Formula & Space group & Method & Remark & Energy liberated on incorporation of H$_{2}$ [eV per molecule] \\
\hline
AlNi$_{3}$Sc$_{3}$ & Cmcm, #63 & r2SCAN & the crystal is unstable & 2.15 \\